Computed values

Na3ScGe2O7 [#62] was studied in r²SCAN, where its formation energy equals -2.30 eV per atom.